We ran r²SCAN+rVV10 on orthorhombic Rb3Cu2Cl7 (Ccce, #68) and found that its band gap pressure coefficient is -170 meV/GPa, its computed change in band gap per unit volumetric strain is 3.82 eV, its computed dE_g^dir/d ln V is 2.97 eV, its volume dependence of the magnetic moment, ∂ln m/∂ln V is 0.39 and its K is 22.5 GPa.
When tetragonal FeMoSbO6 (P42nm, #102) is calculated with r²SCAN+U, the band gap pressure coefficient is -9.5 meV/GPa, the computed change in band gap per unit volumetric strain is 1.92 eV, the computed dE_g^dir/d ln V is 1.88 eV, the volume dependence of the magnetic moment, ∂ln m/∂ln V is 0.18 and the K is 202 GPa.
When BaYCuO3 (Cmcm) is calculated with r²SCAN, the band gap pressure coefficient is 72.8 meV/GPa, the computed change in band gap per unit volumetric strain is -3.31 eV, the computed dE_g^dir/d ln V is -4.93 eV and the K is 45.4 GPa.
When triclinic C10H9CuN3O6PV (P-1, #2) is calculated with r²SCAN+rVV10, the band gap pressure coefficient is -63.8 meV/GPa, the computed change in band gap per unit volumetric strain is 1.07 eV, the computed dE_g^dir/d ln V is 1.08 eV and the K is 16.8 GPa.
When triclinic NaW6CCl18 (P1, #1) is calculated with r²SCAN+U+rVV10, the band gap pressure coefficient is -31.5 meV/GPa, the computed change in band gap per unit volumetric strain is 0.55 eV, the computed dE_g^dir/d ln V is 0.41 eV, the volume dependence of the magnetic moment, ∂ln m/∂ln V is 0.36 and the K is 17.3 GPa.
When hexagonal YAgO2 (P63/mmc, #194) is calculated with r²SCAN, the band gap pressure coefficient is 18.5 meV/GPa, the computed change in band gap per unit volumetric strain is -2.10 eV, the computed dE_g^dir/d ln V is -3.80 eV and the K is 113 GPa.
When NiInGaF6 (P312) is calculated with r²SCAN+U, the band gap pressure coefficient is -201 meV/GPa, the computed change in band gap per unit volumetric strain is 8.15 eV, the computed dE_g^dir/d ln V is 8.06 eV, the volume dependence of the magnetic moment, ∂ln m/∂ln V is -0.01 and the K is 40.5 GPa.
When monoclinic C10H8Cl2HgN2S2 (C2/c, #15) is calculated with r²SCAN+rVV10, the band gap pressure coefficient is -230 meV/GPa, the computed change in band gap per unit volumetric strain is 2.56 eV, the computed dE_g^dir/d ln V is 1.89 eV and the K is 11.1 GPa.
When tetragonal Cs2K5O2Br3 (I4/mmm, #139) is calculated with r²SCAN+rVV10, the band gap pressure coefficient is 68.7 meV/GPa, the computed change in band gap per unit volumetric strain is -1.27 eV, the computed dE_g^dir/d ln V is -1.27 eV and the K is 18.4 GPa.
When hexagonal NbSeS (P63mc, #186) is calculated with r²SCAN+rVV10, the band gap pressure coefficient is -27.7 meV/GPa, the computed change in band gap per unit volumetric strain is 0.97 eV, the computed dE_g^dir/d ln V is 0.46 eV, the volume dependence of the magnetic moment, ∂ln m/∂ln V is 0.90 and the K is 35.1 GPa.
When rhombohedral Sr3MoO6 (R-3, #148) is calculated with r²SCAN, the band gap pressure coefficient is 16.7 meV/GPa, the computed change in band gap per unit volumetric strain is -1.70 eV, the computed dE_g^dir/d ln V is -1.72 eV and the K is 102 GPa.
When monoclinic MgV2O4 (C2/c, #15) is calculated with r²SCAN+U, the band gap pressure coefficient is -10.5 meV/GPa, the computed change in band gap per unit volumetric strain is 1.94 eV, the computed dE_g^dir/d ln V is 1.70 eV, the volume dependence of the magnetic moment, ∂ln m/∂ln V is 0.24 and the K is 186 GPa.
When orthorhombic Cu2SiS3 (Fdd2, #43) is calculated with r²SCAN, the band gap pressure coefficient is 58.6 meV/GPa, the computed change in band gap per unit volumetric strain is -5.17 eV, the computed dE_g^dir/d ln V is -5.17 eV and the K is 88.3 GPa.
We ran r²SCAN on tetragonal cesium tetraperoxotantalate (I-42m, #121) and found that its band gap pressure coefficient is 75.9 meV/GPa, its computed change in band gap per unit volumetric strain is -2.27 eV, its computed dE_g^dir/d ln V is -2.46 eV and its K is 29.9 GPa.
When orthorhombic KVO2(IO3)2·H2O (P212121, #19) is calculated with r²SCAN, the band gap pressure coefficient is -52.9 meV/GPa, the computed change in band gap per unit volumetric strain is 1.33 eV, the computed dE_g^dir/d ln V is 1.22 eV and the K is 25.2 GPa.
When hexagonal LaHTe (P-6m2, #187) is calculated with r²SCAN, the band gap pressure coefficient is 4.7 meV/GPa, the computed change in band gap per unit volumetric strain is -0.30 eV, the computed dE_g^dir/d ln V is -0.40 eV and the K is 63.5 GPa.
When rhombohedral Bi3Mn2Sb3O14 (R-3m, #166) is calculated with r²SCAN+U, the band gap pressure coefficient is -11.6 meV/GPa, the computed change in band gap per unit volumetric strain is 1.93 eV, the volume dependence of the magnetic moment, ∂ln m/∂ln V is 0.05 and the K is 167 GPa.
We ran r²SCAN+rVV10 on triclinic C15H16AgN3O3S (P-1, #2) and found that its band gap pressure coefficient is -169 meV/GPa, its computed change in band gap per unit volumetric strain is 2.23 eV, its computed dE_g^dir/d ln V is 2.20 eV and its K is 13.2 GPa.
We ran r²SCAN+rVV10 on triclinic C3H3N7O3 (P-1, #2) and found that its band gap pressure coefficient is -117 meV/GPa, its computed change in band gap per unit volumetric strain is 1.79 eV, its computed dE_g^dir/d ln V is 1.45 eV and its K is 15.3 GPa.
When orthorhombic BaYCuTeSe2 (Cmcm, #63) is calculated with r²SCAN+rVV10, the band gap pressure coefficient is -3.9 meV/GPa, the computed change in band gap per unit volumetric strain is 0.16 eV, the computed dE_g^dir/d ln V is -0.47 eV and the K is 41.8 GPa.
When C6H4HgN4S2 (C2/c) is calculated with r²SCAN+rVV10, the band gap pressure coefficient is -198 meV/GPa, the computed change in band gap per unit volumetric strain is 2.94 eV, the computed dE_g^dir/d ln V is 2.88 eV and the K is 14.9 GPa.
When β-rubidium silanide is calculated with r²SCAN, the band gap pressure coefficient is -168 meV/GPa, the computed change in band gap per unit volumetric strain is 1.97 eV, the computed dE_g^dir/d ln V is 2.05 eV and the K is 11.7 GPa.
We ran r²SCAN on orthorhombic Ca2Cu3O5 (Immm, #71) and found that its band gap pressure coefficient is 2.9 meV/GPa, its computed change in band gap per unit volumetric strain is -0.38 eV, its computed dE_g^dir/d ln V is -0.32 eV, its volume dependence of the magnetic moment, ∂ln m/∂ln V is 0.15 and its K is 133 GPa.
When trigonal ordered AgIn0.5Al0.5O2 (P-3m1, #164) is calculated with r²SCAN, the band gap pressure coefficient is 9.0 meV/GPa, the computed change in band gap per unit volumetric strain is -1.26 eV, the computed dE_g^dir/d ln V is -2.75 eV and the K is 139 GPa.